1. orthorhombic La2TaNbN5 in Cmc21, no. 36: DFT (r2SCAN) E_hull 78 meV atom⁻¹, energy of cohesion 6.59 eV atom⁻¹, density of states at the Fermi energy 0.31 per eV per atom, γ_band 6.48 mJ/(mol K²), mass density 8.18 g/cm3, ΔEf with SOC -1.458 eV atom⁻¹
2. tetragonal CeNiRuGe2 in P4/nmm, no. 129: DFT (r2SCAN) E_hull 2 meV atom⁻¹, energy of cohesion 5.25 eV atom⁻¹, density of states at the Fermi energy 0.62 per eV per atom, γ_band 7.35 mJ/(mol K²), mass density 8.62 g/cm3
3. Y2PtAuGa4 in Amm2: DFT (r2SCAN) E_hull 0.0 meV atom⁻¹, energy of cohesion 4.47 eV atom⁻¹, density of states at the Fermi energy 0.23 per eV per atom, γ_band 4.40 mJ/(mol K²), mass density 9.48 g/cm3, ΔEf with SOC -0.886 eV atom⁻¹
4. Sr10Bi4O3 in I4/mmm: r²SCAN+rVV10 E_hull 78 meV atom⁻¹, energy of cohesion 3.96 eV atom⁻¹, density of states at the Fermi energy 0.37 per eV per atom, γ_band 14.8 mJ/(mol K²), mass density 5.94 g/cm3, ΔEf with SOC -1.693 eV atom⁻¹